Formula, Symmetry, Functional, Result
rhombohedral BaAu2Sn, R-3m, MACE-MPA-0 (machine-learned potential), shear modulus (Hill average) 16.69 GPa; Young's modulus (Hill average) 43.79 GPa; elastic constant C11 71.48 GPa; elastic constant C12 35.74 GPa; elastic constant C13 23.93 GPa; elastic constant C33 49.79 GPa
monoclinic AgSn2Sb3, Cm, MACE-MPA-0 (machine-learned potential), shear modulus (Hill average) 6.49 GPa; Young's modulus (Hill average) 18.36 GPa; Poisson's ratio (Hill average) 0.415; longitudinal speed of sound in a polycrystal 2.803 km/s; transverse speed of sound in a polycrystal 1.071 km/s; elastic Debye temperature 110.8 K
monoclinic Nb4Pd4SiGe3, Pm, PET-OMat-S (machine-learned potential), shear modulus (Hill average) 71.12 GPa; Young's modulus (Hill average) 188.4 GPa; highest zone-centre vibration of the computed cell 354.5 cm⁻¹; energy of mixing from NbPdSi and NbPdGe in the Pnma structure -0.044 meV/atom; Poisson's ratio (Hill average) 0.324; longitudinal speed of sound in a polycrystal 5.498 km/s
tetragonal Ba3LaZn4, P4/mmm, PET-OMat-S (machine-learned potential), shear modulus (Hill average) 17.08 GPa; Young's modulus (Hill average) 41.63 GPa; elastic constant C11 43.18 GPa; elastic constant C12 17.45 GPa; elastic constant C13 14.24 GPa; elastic constant C33 43.72 GPa